Simulation summary

HfZrRu2 in Fm-3m, cubic | r²SCAN | unit cell volume: 272.8 Å³ | number of formula units Z: 4
BeBr2 in Ibam | OFR2 | unit cell volume: 320.6 Å³ | number of atoms in the cell: 12
Ni2SbTe2 in P63/mmc, hexagonal | r²SCAN | unit cell volume: 217.3 Å³ | number of formula units Z: 2
Ta3Nb4N7 in C2/m | DFT-LDA | unit cell volume: 290.6 Å³ | number of atoms in the cell: 28
Ra2Sc2O5 in Ima2, orthorhombic | r²SCAN | unit cell volume: 610.9 Å³ | number of formula units Z: 4
HfTe in P-6m2 | r²SCAN | unit cell volume (2 atoms): 47.04 Å³
InGaSb2 in P3m1 | r²SCAN | unit cell volume (12 atoms): 384.9 Å³
B20 CoGe | r²SCAN | unit cell volume: 96.56 Å³ | number of atoms in the cell: 8
Rh2Al3 in P-3m1 | PET-OMAD-S (machine-learned potential) | unit cell volume (Z = 1): 75.65 Å³ | volume per atom: 15.13 Å³
Cu2SrSe2 in P-3m1 | HSE | unit cell volume: 107.4 Å³ | number of atoms in the cell: 5
HfAsI in P3m1 | PBE+D3(BJ) | unit cell volume: 81.79 Å³ | number of formula units Z: 1 | volume per atom: 27.26 Å³
Mn5Ga2C3 in R3m | GGA-PBE | unit cell volume (hexagonal axes): 320.1 Å³ | number of atoms in the cell: 30 | volume per atom: 10.67 Å³
La2Sn3Bi3 in Pmmm, orthorhombic | r2SCAN+rVV10 | unit cell volume: 233.3 Å³ | number of atoms in the cell: 8
ThRuIn5 in P4/mmm, tetragonal | GGA-PBE | unit cell volume (7 atoms): 170.7 Å³
RuIrGa2 in Fm-3m, cubic | CHGNet 0.3.0 (machine-learned potential) | unit cell volume (Z = 4): 225.0 Å³
LaNi2P2 in I4/mmm, tetragonal | GGA-PBE | unit cell volume: 155.1 Å³ | number of formula units Z: 2
Y5ON4 in I4/m, tetragonal | r²SCAN | unit cell volume (20 atoms): 289.0 Å³
CeRu4Sb12 in Im-3, cubic | revPBE | unit cell volume: 836.4 Å³ | number of formula units Z: 2
Mg2HgZn5Se8 in P3m1, trigonal | GGA-PBEsol | unit cell volume: 384.3 Å³ | number of formula units Z: 1 | volume per atom: 24.02 Å³
MgZnO2 in R-3m, rhombohedral | GGA-PBE | unit cell volume (hexagonal axes): 118.4 Å³ | number of formula units Z: 3
Li2AgAl3O6 in C2/m, monoclinic | GGA-PBE | unit cell volume (24 atoms): 227.5 Å³ | volume per atom: 9.480 Å³
UAgSb2 in P4/nmm, tetragonal | BEEF-vdW | unit cell volume (Z = 2): 200.8 Å³
Na2KS3 in Amm2, orthorhombic | GGA-PBE | unit cell volume (24 atoms): 620.9 Å³
Mn3Pd in P-4m2 | GGA-PBEsol | unit cell volume (4 atoms): 51.27 Å³
HfAuCuIn in F-43m, cubic | r²SCAN | unit cell volume: 283.3 Å³ | number of atoms in the cell: 16 | volume per atom: 17.70 Å³
HfNb4N in P4/nmm, tetragonal | r²SCAN | unit cell volume: 192.6 Å³ | number of atoms in the cell: 12 | volume per atom: 16.05 Å³
TiIr in Pnma | PET-OMat-S (machine-learned potential) | unit cell volume (Z = 4): 123.2 Å³
2H-GaS | r²SCAN | unit cell volume (Z = 4): 180.5 Å³
tetragonal CsAuCl3 perovskite in I4/mmm, tetragonal | r²SCAN | unit cell volume (20 atoms): 608.6 Å³
Mo3Ru5 in P-6m2, hexagonal | PET-MAD-S 1.6 (machine-learned potential) | unit cell volume (8 atoms): 114.6 Å³
anatase-type SnO2 in I41/amd | PET-OMAD-S (machine-learned potential) | unit cell volume: 164.7 Å³ | number of atoms in the cell: 12
CaCuN in P42/mmc | DFT-LDA | unit cell volume (Z = 2): 85.66 Å³